Simulation summary

When rhombohedral Cs$_2$TlMnF$_6$ [R-3m] is calculated with r2SCAN (remark: another spin order may be lower), the magnetic moment is 4.0 μB per formula unit.